Within r²SCAN+rVV10, DySBr (Pmmn) is found to have a vibrational free energy (50 K) of 27 meV/atom, a vibrational free energy (100 K) of 21 meV/atom, a vibrational free energy (200 K) of -3 meV/atom, a vibrational free energy (298 K) of -37 meV/atom, a vibrational free energy (600 K) of -187 meV/atom and a vibrational free energy (1000 K) of -445 meV/atom.
Within CAM-B3LYP, GePb2Te3 (P-3m1) is found to have a lowest optical phonon at the zone centre (negative if imaginary) of -103.2 cm⁻¹.
RbKGeS3 (C2/m) was studied in r²SCAN+rVV10, where its field gradient Vzz (Rb) equals 3.06 ×10²¹ V/m², its field gradient's asymmetry (Rb) equals 0.06, its quadrupole coupling size (Rb) equals 9.88 MHz, its highest NQR line (Rb) equals 4.94 MHz, its field gradient Vzz (K) equals -0.89 ×10²¹ V/m² and its field gradient's asymmetry (K) equals 0.95.
Within r2SCAN meta-GGA, La2Ir7Al12 (P-6) is found to have a states at the Fermi level per eV per atom of its element (La 5d) of 0.23, a states at the Fermi level per eV per atom of its element (La 4f) of 0.045, a states at the Fermi level per eV per atom of its element (Ir 5d) of 0.15 and a states at the Fermi level per eV per atom of its element (Al 3p) of 0.16.
Within r2SCAN meta-GGA, HfNbN (P4/nmm) is found to have an electrons per atom (filled shells, Hf 5d) of 2.4, a band centre from the Fermi level (filled shells, Hf 5d) of -3.74 eV, an electrons per atom (filled shells, Nb 4d) of 4.2, a band centre from the Fermi level (filled shells, Nb 4d) of -1.95 eV, an electrons per atom (filled shells, N 2p) of 4.1 and a band centre from the Fermi level (filled shells, N 2p) of -5.37 eV.
The (010) surface of Ga5P3As2 (Imm2) (9.8 Å film) was studied in DFT (PBEsol), where its surface energy equals 0.7 J/m2.
Sr3ZnPtO6 (R-3c) (at 300 K) was studied in r2SCAN meta-GGA, where its cubic forces at classical thermal displacements percent of harmonic equals 15, its four phonon percent of heat carrying phonons scattering equals 14 and its tunnelling percent of conductivity equals 26.
TiGeSe4 (Cmc21) was studied in r²SCAN+rVV10, where its mean Bader basin volume (Ti) equals 9.8 Å³, its mean Bader basin volume (Ge) equals 16.4 Å³ and its mean Bader basin volume (Se) equals 27.8 Å³.